{"formula": "orthorhombic Rb-Au-Pb compound Rb3AuPb4", "sg": "Imm2", "xc": "r²SCAN with spin-orbit coupling", "Rashba parameter at the VBM (r2SCAN) [eV Å]": 1.26, "r2SCAN VBM valley splitting [meV]": 0.000}